Calculated properties

Crystal, Space group, Method, Result
rhombohedral AlCrGa₂O₆, "R3, rhombohedral", r2SCAN+U shifted to the HSE06 gap, ordinary index no at 589 nm (E ⊥ c) 1.97; nc(589 nm) 1.95
YTiF7, P21/c, r2SCAN shifted to the HSE06 gap, "refractive index along the b axis at 589 nm 1.56; principal refractive index at 589 nm (axis inclined 4° to c) 1.56; n (λ = 589 nm, E nearly ⊥ bc) 1.58"
triclinic C₁₀H₁₂N₄OS, "P1̄, triclinic", r2SCAN+rVV10 shifted to the HSE06 gap, principal refractive index at 589 nm (axis inclined 28° to c) 1.57; principal refractive index at 589 nm (33° from a) 1.89; RI at 589 nm (vibration direction 54° from b) 2.04
trigonal NaU(SO₄)₂·H₂O, "P3₂21, trigonal", r2SCAN+U shifted to the HSE06 gap, ordinary index no at 589 nm (E ⊥ c) 1.66; nc(589 nm) 1.68
monoclinic AgGdS₃Sr, "C2/m, monoclinic", r2SCAN shifted to the HSE06 gap, principal refractive index at 589 nm (6° from a) 2.58; principal refractive index at 589 nm (axis nearly normal to the ab plane) 2.62; refractive index along the b axis at 589 nm 2.64
Ba2CrO5, I4mm, r2SCAN shifted to the HSE06 gap, ordinary index no at 589 nm (E ⊥ c) 2.29; nc(589 nm) 2.08
monoclinic C₁₀H₆N₂S₂, "C2/c, monoclinic", r2SCAN+rVV10 shifted to the HSE06 gap, principal refractive index at 589 nm (52° from a) 1.71; refractive index along the b axis at 589 nm 2.18; principal refractive index at 589 nm (axis inclined 35° to c) 2.26
tetragonal Cl₈CuLi₆, "I4/mmm, tetragonal", r2SCAN shifted to the HSE06 gap, ordinary index no at 589 nm (E ⊥ c) 1.76; nc(589 nm) 1.82